With r²SCAN+DMFT at 600 K with a fixed double counting, we obtain for Fe2PdSb6 in P2_1 (double counting: fixed, bands: r2scan, kelvin: 600) a spectral weight on magnetic ions normalised to the total at the poorer edge of the DMFT energy gap, assigned 0 if there is no gap or a broad band sets it of 0.00 %. Calculations on HfTi2Cr3Ge3 in Pnma with PBEsol+DMFT at 600 K with a fixed double counting yield a spectral weight on magnetic ions normalised to the total at the poorer edge of the DMFT energy gap, assigned 0 if there is no gap or a broad band sets it of 0.00 %.